DFT results

When TbPaSe4 (C2/m) is calculated with r2SCAN+rVV10 shifted to the HSE06 gap, the RI (long-wavelength limit) is 2.59, the electronic contribution to the dielectric constant is 6.72, the refractive index at 589 nm is 2.93, the long-wavelength refractive-index anisotropy is 0.368, the birefringence Δn at 589 nm is 0.572 and the photon energy at which the direct absorption coefficient reaches 1 μm⁻¹ is 2.21 eV.